DFT results

* ZrGeTe4 (space group Cmc21, orthorhombic): r2SCAN+rVV10 centre of gravity of the occupied Te 5s states with respect to the top of the valence band -11.21 eV, Te 5p PDOS per atom integrated over occupied states 4.2, centre of gravity of the occupied Te 5p states with respect to the top of the valence band -2.82 eV
* FeSb2Se4 (space group C2/m): r2SCAN+rVV10 centre of gravity of the occupied Se 4p states with respect to the top of the valence band -3.40 eV
* Sr3SnTe4 (space group P4/mmm, tetragonal): r2SCAN+rVV10 centre of gravity of the occupied Te 5p states with respect to the top of the valence band -2.00 eV
* YAuTe2 (space group Cc, monoclinic): r2SCAN+rVV10 centre of gravity of the occupied Te 5p states with respect to the top of the valence band -2.72 eV
* CuMnP2S6 (space group C2): r2SCAN+rVV10 centre of gravity of the occupied S 3p states with respect to the top of the valence band -3.36 eV
* Pb2In3PaTe6 (space group C2/m, monoclinic): r2SCAN+rVV10 centre of gravity of the occupied Te 5p states with respect to the top of the valence band -2.66 eV
* K2CdPuS4 (space group P2/m, monoclinic): r2SCAN+rVV10 centre of gravity of the occupied Pu 5f states with respect to the top of the valence band -1.35 eV, S 3p PDOS per atom integrated over occupied states 4.9, centre of gravity of the occupied S 3p states with respect to the top of the valence band -1.89 eV
* WTeSe3I (space group P-1, triclinic): r2SCAN+rVV10 centre of gravity of the occupied Se 4p states with respect to the top of the valence band -3.50 eV, I 5p PDOS per atom integrated over occupied states 5.3, centre of gravity of the occupied I 5p states with respect to the top of the valence band -1.62 eV
* TlCaMnCl6 (space group P-3): r2SCAN+U+rVV10 centre of gravity of the occupied Cl 3p states with respect to the top of the valence band -2.24 eV
* BaYAuSe3 (space group Cmcm, orthorhombic): r2SCAN+rVV10 centre of gravity of the occupied Se 4p states with respect to the top of the valence band -2.66 eV
* RbAc5Se8 (space group I-4, tetragonal): r2SCAN+rVV10 centre of gravity of the occupied Se 4p states with respect to the top of the valence band -1.58 eV
* VSbSe4 (space group C2/m, monoclinic): r2SCAN+rVV10 centre of gravity of the occupied Se 4p states with respect to the top of the valence band -2.58 eV
* SrBiCuS3 (space group P21/m): r²SCAN centre of gravity of the occupied S 3p states with respect to the top of the valence band -3.32 eV
* BaYMnS4 (space group P-1, triclinic): r²SCAN centre of gravity of the occupied S 3p states with respect to the top of the valence band -2.52 eV
* K2ScHCl6 (space group C2/m, monoclinic): r2SCAN+rVV10 centre of gravity of the occupied Cl 3p states with respect to the top of the valence band -1.46 eV
* CaBi2Te4 (space group R-3m, rhombohedral): r2SCAN+rVV10 centre of gravity of the occupied Te 5p states with respect to the top of the valence band -2.13 eV
* CuInTeS (space group Cc): r2SCAN+rVV10 centre of gravity of the occupied Te 5s states with respect to the top of the valence band -11.56 eV, Te 5p PDOS per atom integrated over occupied states 4.5, centre of gravity of the occupied Te 5p states with respect to the top of the valence band -3.07 eV, S 3p PDOS per atom integrated over occupied states 4.7, centre of gravity of the occupied S 3p states with respect to the top of the valence band -4.22 eV
* Tl4AtBr3 (space group Cmmm, orthorhombic): r2SCAN+rVV10 centre of gravity of the occupied Br 4p states with respect to the top of the valence band -2.23 eV
* K2EuMgSb2 (space group Pmc21, orthorhombic): r2SCAN+rVV10 centre of gravity of the occupied Sb 5s states with respect to the top of the valence band -9.24 eV, Sb 5p PDOS per atom integrated over occupied states 4.5, centre of gravity of the occupied Sb 5p states with respect to the top of the valence band -2.31 eV
* CuSnAsS4 (space group Imma, orthorhombic): r²SCAN centre of gravity of the occupied As 4s states with respect to the top of the valence band -9.97 eV, As 4p PDOS per atom integrated over occupied states 2.5, S 3p PDOS per atom integrated over occupied states 4.6, centre of gravity of the occupied S 3p states with respect to the top of the valence band -3.48 eV
* BaCeAgTe2Se (space group Cmcm, orthorhombic): r2SCAN+rVV10 centre of gravity of the occupied Se 4p states with respect to the top of the valence band -3.10 eV
* HgNp2Cl6 (space group C2/m, monoclinic): r2SCAN+rVV10 centre of gravity of the occupied Cl 3p states with respect to the top of the valence band -3.66 eV
* KLi2BiCl6 (space group R-3, rhombohedral): r2SCAN+rVV10 centre of gravity of the occupied Cl 3p states with respect to the top of the valence band -1.63 eV
* hatchite (TlAgPbAs2S5): r2SCAN+rVV10 centre of gravity of the occupied S 3p states with respect to the top of the valence band -2.53 eV
* CaGd2Te4 (space group P2/m, monoclinic): r2SCAN+rVV10 centre of gravity of the occupied Te 5p states with respect to the top of the valence band -1.92 eV
* Tl2CuGeBr5 (space group Cmc21, orthorhombic): r2SCAN+rVV10 centre of gravity of the occupied Ge 4s states with respect to the top of the valence band -7.41 eV, Ge 4p PDOS per atom integrated over occupied states 1.6, Br 4p PDOS per atom integrated over occupied states 5.3, centre of gravity of the occupied Br 4p states with respect to the top of the valence band -3.49 eV
* Rb2SrPbCl6 (space group P21/c, monoclinic): r2SCAN+rVV10 centre of gravity of the occupied Cl 3p states with respect to the top of the valence band -1.48 eV
* MnInBr3 (space group Pnma, orthorhombic): r2SCAN+U+rVV10 centre of gravity of the occupied Br 4p states with respect to the top of the valence band -2.88 eV
* RbGaCl3 (space group P21/c, monoclinic): r2SCAN+rVV10 centre of gravity of the occupied Cl 3p states with respect to the top of the valence band -2.18 eV
* RbCaBiBr6 (space group P312): r2SCAN+rVV10 centre of gravity of the occupied Br 4p states with respect to the top of the valence band -1.20 eV
* Tl3LaNp2Te6 (space group C2/m, monoclinic): r2SCAN+rVV10 centre of gravity of the occupied Te 5p states with respect to the top of the valence band -2.30 eV
* FrLaZnSe3 (space group Cmcm, orthorhombic): r2SCAN+rVV10 centre of gravity of the occupied Se 4p states with respect to the top of the valence band -1.35 eV